| compound | space group | system | method | result | lab value |
|---|---|---|---|---|---|
| cubic KBeAlF6 | No. 216 | - | DFT (PBE) | calculated density 3.13 g cm⁻³; energy relative to the most stable decomposition products 215 meV per atom; cohesive energy 4.77 eV atom⁻¹ | - |
| trigonal barium iodide | No. 164 | - | PBE+D3(BJ) | calculated density 4.318 g cm⁻³; mean nearest-neighbour (NN) spacing 3.439 Å; cell length a 5.102 Å; lattice parameter c 6.673 Å; min. NN distance for Ba 3.439 Å | BaI2 (orthorhombic, Pnma): density 5.15 g/cm³ (298 K) |
| orthorhombic VMnSi | No. 62 | - | r2SCAN meta-GGA | calculated density 5.83 g cm⁻³; energy relative to the most stable decomposition products 39 meV per atom; cohesive energy 4.63 eV atom⁻¹; density of states at the Fermi level 0.33 per eV per atom | - |
| monoclinic Mn2Cr3S6 | No. 12 | - | r2SCAN meta-GGA | calculated density 3.94 g cm⁻³; energy relative to the most stable decomposition products 68 meV per atom; cohesive energy 4.16 eV atom⁻¹; density of states at the Fermi level 0.29 per eV per atom | - |
| orthorhombic ordered LiSb0.5As0.5 | No. 19 | nonmagnetic calculation | r2SCAN meta-GGA | calculated density 4.22 g cm⁻³; cohesive energy 2.65 eV atom⁻¹; density of states at the Fermi level 0.026 per eV per atom | - |
| monoclinic Tl4WO5 | No. 7 | - | r2SCAN meta-GGA | calculated density 7.06 g cm⁻³; energy relative to the most stable decomposition products 43 meV per atom; cohesive energy 4.44 eV atom⁻¹ | - |
| monoclinic K3I6Br | No. 12 | - | r²SCAN+rVV10 | calculated density 3.86 g cm⁻³; energy relative to the most stable decomposition products 61 meV per atom; cohesive energy 2.33 eV atom⁻¹ | - |
| orthorhombic ordered Ba0.5Ca0.5Be2P2 | No. 65 | - | r2SCAN meta-GGA | calculated density 3.30 g cm⁻³; energy relative to the most stable decomposition products 52 meV per atom; cohesive energy 4.09 eV atom⁻¹ | - |
| hexagonal La2PdAs2 | No. 194 | - | r2SCAN meta-GGA | calculated density 6.98 g cm⁻³; energy relative to the most stable decomposition products 1 meV per atom; cohesive energy 5.11 eV atom⁻¹; density of states at the Fermi level 0.12 per eV per atom | - |
| Cs2TiS4 | C2/c | - | r²SCAN+rVV10 | calculated density 3.69 g cm⁻³; energy relative to the most stable decomposition products 11 meV per atom; cohesive energy 4.11 eV atom⁻¹ | - |
| trigonal Mn2Ge3 | No. 164 | - | r2SCAN meta-GGA | calculated density 6.55 g cm⁻³; cohesive energy 3.57 eV atom⁻¹; density of states at the Fermi level 0.491 per eV per atom | - |
| tetragonal MnMo2O4 | No. 141 | - | r²SCAN+U | calculated density 5.87 g cm⁻³ | - |
| Sc(H2PO2)3 | R-3 | - | r2SCAN meta-GGA | calculated density 2.16 g cm⁻³; energy relative to the most stable decomposition products 35 meV per atom; cohesive energy 4.40 eV atom⁻¹ | - |
| orthorhombic ordered Na0.5Li0.5MgF3 | No. 26 | - | r2SCAN meta-GGA | calculated density 2.96 g cm⁻³; cohesive energy 4.65 eV atom⁻¹ | - |
| tetragonal Be2Th3Si2O4 | No. 139 | - | r2SCAN meta-GGA | calculated density 8.16 g cm⁻³; cohesive energy 6.63 eV atom⁻¹; density of states at the Fermi level 0.069 per eV per atom | - |
| trigonal CsRbF | No. 164 | - | vdW-DF3-opt2 | calculated density 3.12 g cm⁻³; energy relative to the most stable decomposition products 97 meV per atom; density of states at the Fermi level 0.37 per eV per atom | - |
| PbAl2S4 | Cccm | - | r2SCAN meta-GGA | calculated density 3.95 g cm⁻³; cohesive energy 4.24 eV atom⁻¹ | PbAl2S4 (tetragonal): density 4.17 g/cm³ (directly measured, not X-ray) |
| monoclinic FeAu2(CN)4 | No. 12 | - | r2SCAN meta-GGA | calculated density 5.16 g cm⁻³; energy relative to the most stable decomposition products 360 meV per atom; cohesive energy 5.23 eV atom⁻¹ | - |
| orthorhombic GdPd3Si2 | No. 74 | - | r2SCAN meta-GGA | calculated density 8.83 g cm⁻³; energy relative to the most stable decomposition products 82 meV per atom; cohesive energy 5.10 eV atom⁻¹; density of states at the Fermi level 0.42 per eV per atom | - |
| GdVB4 | Cmmm | - | r2SCAN meta-GGA | calculated density 6.85 g cm⁻³; cohesive energy 6.29 eV atom⁻¹; density of states at the Fermi level 0.22 per eV per atom | - |
| tetragonal Bi3O3SCl | No. 129 | - | r²SCAN+rVV10 | calculated density 8.60 g cm⁻³; energy relative to the most stable decomposition products 2 meV per atom; cohesive energy 3.83 eV atom⁻¹ | - |
| cubic Cu6CrO8Br | No. 225 | - | r2SCAN meta-GGA | calculated density 5.87 g cm⁻³; cohesive energy 4.18 eV atom⁻¹; density of states at the Fermi level 0.06 per eV per atom | - |
| trigonal LaTiSbO6 | No. 149 | - | r2SCAN meta-GGA | calculated density 5.48 g cm⁻³; energy relative to the most stable decomposition products 8 meV per atom; cohesive energy 5.98 eV atom⁻¹ | - |
| cobalt aluminate spinel | - | - | r²SCAN+U | calculated density 4.41 g cm⁻³; energy relative to the most stable decomposition products -55 meV per atom | density 4370 kg/m³, or 4.37 g/cm³ (291 K) |
| NdNi2As2 | P4/nmm | - | DFT-LDA | calculated density 8.71 g cm⁻³; density of states at the Fermi level 0.33 per eV per atom | - |
| rhombohedral dysprosium(III) sulfide | No. 155 | - | r2SCAN meta-GGA | calculated density 5.23 g cm⁻³ | Dy2S3 (monoclinic, P21/m): density 6.08 g/cm³ (298 K) |
| GdIrIn | P-62m | - | r2SCAN meta-GGA | calculated density 11.92 g cm⁻³; cohesive energy 5.28 eV atom⁻¹; density of states at the Fermi level 0.65 per eV per atom | - |
| scheelite ytterbium arsenate | - | - | r2SCAN meta-GGA | calculated density 7.65 g cm⁻³; energy relative to the most stable decomposition products -248 meV per atom; cohesive energy 5.11 eV atom⁻¹ | - |
| tetragonal cadmium telluromolybdate | No. 113 | - | r²SCAN+rVV10 | calculated density 5.76 g cm⁻³; cohesive energy 4.67 eV atom⁻¹ | density 5.59 g/cm³ (tetragonal, directly measured density) |
| hexagonal HoV2B6 | No. 191 | - | DFT (PBE) | calculated density 6.81 g cm⁻³; energy relative to the most stable decomposition products 25 meV per atom; density of states at the Fermi level 0.29 per eV per atom | - |
| sulvanite Cu3NbSe4 | P-43m | - | r2SCAN meta-GGA | calculated density 5.48 g cm⁻³; energy relative to the most stable decomposition products -112 meV per atom; cohesive energy 4.14 eV atom⁻¹ | - |
| hexagonal CuZrN2 | No. 194 | - | r2SCAN meta-GGA | calculated density 5.50 g cm⁻³; energy relative to the most stable decomposition products 385 meV per atom; cohesive energy 5.46 eV atom⁻¹; density of states at the Fermi level 0.46 per eV per atom | - |